DFT results

At the r2SCAN + SOC level, electron transport in NaTmS2 (R-3m, No. 166) shows a thermopower at 600 K for a doping level of 1e+18 cm⁻³ of -626 μV/K, a thermopower at 600 K for a doping level of 1e+19 cm⁻³ of -429 μV/K, a thermopower at 600 K for a doping level of 1e+20 cm⁻³ of -236 μV/K and a thermopower at 600 K for a doping level of 1e+21 cm⁻³ of -84 μV/K.

According to DFT (r2SCAN), a dilute Al solute in Y2C3 (I-43d) (remark: it replaces Y) has an enthalpy of solution at saturation of 2.69 eV and a solute misfit volume of 2.2 Å³ per solute atom.

According to SG4, LaCo2B2 (I4/mmm, No. 139) (at 3 gigapascals) has a volume of 12.5 Å^3/atom.

According to r2SCAN + SOC, Sc2Ni3Pt3 (Pmmm, No. 47) has a spin-only saturation magnetization μ₀M_s of 0.13 T.

According to hybrid DFT (HSE06), Rb3MoN3 (Cmcm) has a theoretical energy gap of 2.17 eV.

At the DFT (r2SCAN) level, La2Ni3Ga (P63/mmc) shows an average atomic basin volume of lanthanum from Bader analysis of 22.4 Å^3, an average atomic basin volume of nickel from Bader analysis of 18.8 Å^3 and an average atomic basin volume of gallium from Bader analysis of 20.5 Å^3.

According to DFT (r2SCAN), Hf2Ta4C3P3 (C2/c, No. 15) has a n(Hf 5d) per atom summed over filled states of 3.1, a n(Ta 5d) per atom summed over filled states of 3.9, a tantalum 5d band centre (filled states only, Fermi level at zero) of -4.10 eV, a n(C 2p) per atom summed over filled states of 3.3, a carbon 2p band centre (filled states only, Fermi level at zero) of -4.79 eV and a n(P 3p) per atom summed over filled states of 3.7.

According to r2SCAN + SOC, electron transport in Sr2As6O11 (P1, No. 1) has a thermopower at 300 K for a doping level of 1e+18 cm⁻³ of -643 μV/K, a thermopower at 300 K for a doping level of 1e+19 cm⁻³ of -445 μV/K, a thermopower at 300 K for a doping level of 1e+20 cm⁻³ of -250 μV/K and a thermopower at 300 K for a doping level of 1e+21 cm⁻³ of -75 μV/K.

According to DFT (r2SCAN), HgGa4As4S (R3m, No. 160) (remark: without LO-TO splitting) has a highest optical phonon frequency at Γ of 356 1/cm.

At the DFT (r2SCAN) level, SrRh5Sb3 (Cmcm, No. 63) shows a density of states at the Fermi energy of 0.47 per eV per atom.

According to r2SCAN+rVV10, a C5H5CoN5O3(100) slab (P-1, No. 2) (outermost layer half a layer of H, subsurface half a layer of N, C, H, C, half a layer of C, H, C, N, O, C, half a layer of N, half a layer of H and N) has a Co magnetic moment (topmost sites, within atomic spheres) of 2.54 Bohr magnetons.

According to DFT (r2SCAN), Ni2Be4Si (P63mc, No. 186) has a mean imaginary part of the interband dielectric function from 800 to 2500 nm of 29.

At the r2SCAN shifted to the HSE06 gap level, La3Ga3Al2SnO14 (P321) shows an energy at which direct absorption first reaches 1 per micrometre of 5.74 eV, a theoretical energy difference ΔE (absorption onset minus band gap) of 0.21 eV, an energy at which direct absorption first reaches 10 per micrometre of 6.26 eV, an α at 589 nm (direct transitions only) of 0.00 per μm and an ideal solar cell efficiency η (thickness L = 0.5 μm, direct absorption) of 0.0 %.

According to r2SCAN+rVV10 with HSE06 band edges, Fm-3m LiF(100) on Pca21 Bi2MoO6(100), fit 2 has a valence band offset of LiF with respect to Bi2MoO6 of -2.49 eV and a conduction band offset of LiF with respect to Bi2MoO6 of 6.31 eV.

According to DFT (r2SCAN), RhPtB (Pmn21, No. 31) has a Fermi-level density of states g(EF) in the presence of SOC of 0.33 per eV per atom and an atomization energy per atom with SOC of 5.85 eV/atom.

At the DFT (r2SCAN) level, Ni3Cu (Imm2) shows an unscreened Drude plasma energy of 6.08 eV, an unscreened plasma energy (minimum over polarisation directions) of 5.61 eV, a LSPR quality factor −ε′/ε″ (λ = 633 nm) of 0.72, a solar absorptance of an opaque sample of 28 %, a visible transmittance T_vis at a film thickness of 10 nm of 24 % and a hyperbolic window width of 0.00 eV.